DFT results

According to r²SCAN+rVV10, OsS2Br12 (C2/m) has a volume of the unit cell (Z = 2) of 931.3 Å³.

At the HSE06+D3 level, As2Te2S (R-3m) shows a unit cell volume (hexagonal axes, Z = 3) of 354.8 Å³.

At the PET-MAD-S 1.6 (machine-learned potential) level, W6Si3C2N (P2) shows a unit cell volume (12 atoms) of 155.3 Å³.

At the MACE-MPA-0+D3(BJ) (machine-learned potential) level, YGaN2 (I4_1/amd) shows a cell volume (Z = 4) of 197.1 Å³.

According to r²SCAN, CaAgAu2 (P4/mmm) has a unit cell volume of 81.28 Å³, a number of atoms in the cell of 4 and a volume per atom of 20.32 Å³.

At the r²SCAN+D4 level, aluminium oxyhydroxide (AlO(OH)) (Pmn2_1) shows a unit-cell volume (8 atoms) of 55.92 Å³ and a volume per atom of 6.990 Å³.

According to r²SCAN, V12AuSi3 (Pmmm) has a unit cell volume (Z = 1) of 211.5 Å³.

According to r²SCAN, Ti2Ni2Be15 (R-3m) has a volume of the conventional unit cell (hexagonal axes, Z = 3) of 514.7 Å³.

At the LDA level, Al2Ge2O5 (P-3m1) shows a cell volume V of 95.65 Å³, a number of atoms in the cell of 9 and a volume per atom of 10.63 Å³.

At the GGA-PBE level, Pb4HgSeTe4 (R3m) shows a unit cell volume (hexagonal axes, 30 atoms) of 1002 Å³.

According to r²SCAN+rVV10, CdZnP2S6 (R3) has a volume of the conventional unit cell (hexagonal axes) of 623.1 Å³ and a number of formula units Z of 3.

According to r²SCAN, ScCu2Zn2 (I4/mmm) has a unit cell volume (Z = 2) of 152.7 Å³.

At the LDA level, wurtzite zinc sulphide shows a conventional cell volume (4 atoms) of 74.32 Å³ and a volume per atom of 18.58 Å³.

According to r²SCAN, AlAsO4 (P3121) has a unit cell volume (Z = 3) of 247.2 Å³ and a volume per atom of 13.74 Å³.

At the HISS level, RuPd4NiSi3 (Amm2) shows a volume of the unit cell (Z = 2) of 237.7 Å³.

At the GGA-PBEsol level, Hf2Fe2Ir2AlGa (P-4m2) shows a volume of the unit cell of 228.4 Å³, a number of formula units Z of 2 and a volume per atom of 14.27 Å³.